{"formula": "Sc-V-Cr-Sn compound ScVCrSn", "sg": "F-43m, No. 216", "xc": "r2SCAN", "mean linear thermal expansion coefficient at 300 K within the full quasi-harmonic approximation (r2SCAN) [10⁻⁶/K]": 12.4, "r²SCAN fraction of the positive part of CTE(300 K) compensated by modes with γ_i < 0 [%]": 0.00}